Calculated properties

Ni6Au2Sn4BiSb [P1] by HISS => unit-cell volume (Z = 1) 241.5 Å³
CrVSi<sub>2</sub> [P2<sub>1</sub>, no. 4] by vdW-DF => volume of the conventional unit cell (8 atoms) 105.9 Å³